Computed values

MoZr2Si2 [No. 127], +1.8% shear strain between [110] and [001] / PBEsol / reflectivity at 589 nm 54.71 % / refractive index at 589 nm 3.790 / k at 589 nm 3.245 / refractive index at 193 nm 2.338 / k at 193 nm 2.480
FePd2Mn5 [I4/mmm], at 1.5 GPa / PBEsol (remark: doubtful) / reflectivity at 589 nm 71.55 % / refractive index at 589 nm 3.127 / k at 589 nm 5.189 / refractive index at 193 nm 1.012 / k at 193 nm 2.135
Pd2Cu2Sn [C2/m], +3% biaxial strain in the (001) plane, other dimensions held / PBEsol / reflectivity at 589 nm 55.23 % / refractive index at 589 nm 1.829 / k at 589 nm 2.888 / refractive index at 193 nm 1.449 / k at 193 nm 1.860
In2Ni3Se2 shandite / MS-PBEl / reflectivity at 589 nm 43.88 % / refractive index at 589 nm 3.168 / k at 589 nm 2.283 / refractive index at 193 nm 1.378 / k at 193 nm 2.395
Ni2PdPtSi2 [P4mm], 1 + 1 superlattice / r²SCAN / reflectivity at 589 nm 50.73 % / refractive index at 589 nm 3.214 / k at 589 nm 2.887 / refractive index at 193 nm 1.872 / k at 193 nm 1.875
SiC [No. 156], Be atom occupying a Si lattice site (site 1 of 5), 20% Be / rMS-RPBEl / reflectivity at 589 nm 26.02 % / refractive index at 589 nm 1.480 / k at 589 nm 1.361 / refractive index at 193 nm 3.336 / k at 193 nm 1.239
Ir7Hg [Fm-3m], -1% biaxial strain in the (111) plane / r²SCAN / reflectivity at 589 nm 75.66 % / refractive index at 589 nm 2.424 / k at 589 nm 5.303 / refractive index at 193 nm 1.179 / k at 193 nm 1.835
W2Si [No. 162], -1% biaxial strain in the (0001) plane / PBEsol / reflectivity at 589 nm 51.05 % / refractive index at 589 nm 4.442 / k at 589 nm 2.585 / refractive index at 193 nm 1.406 / k at 193 nm 2.400
ScLu3Sb4 [No. 221], -1.5% uniaxial strain along [111] / PBEsol / reflectivity at 589 nm 44.58 % / refractive index at 589 nm 3.586 / refractive index at 193 nm 1.536 / k at 193 nm 2.109
HgGeSe [P3m1] / mBEEF / reflectivity at 589 nm 48.20 % / refractive index at 589 nm 4.557 / k at 589 nm 2.076 / refractive index at 193 nm 0.715 / k at 193 nm 1.898
CaRhN [P42/mmc] / r²SCAN (remark: doubtful) / reflectivity at 589 nm 57.23 % / refractive index at 589 nm 1.168 / k at 589 nm 2.495
MoNbTi2S8 [No. 25] / r²SCAN+rVV10 / reflectivity at 589 nm 31.05 % / refractive index at 589 nm 3.363 / refractive index at 193 nm 1.495 / k at 193 nm 2.200
SnHgSe [No. 67] / SCAN / reflectivity at 589 nm 55.33 % / refractive index at 589 nm 4.450 / k at 589 nm 3.185 / refractive index at 193 nm 0.936 / k at 193 nm 1.623
Ru4Pd4Ni [I4/mmm], +3% uniaxial strain along [001] / r²SCAN / reflectivity at 589 nm 76.86 % / refractive index at 589 nm 2.649 / refractive index at 193 nm 0.746 / k at 193 nm 2.114
InAlCoZr3Hf3 [No. 174] / PBEsol / reflectivity at 589 nm 54.80 % / refractive index at 589 nm 3.099 / k at 589 nm 3.259 / refractive index at 193 nm 1.383 / k at 193 nm 1.951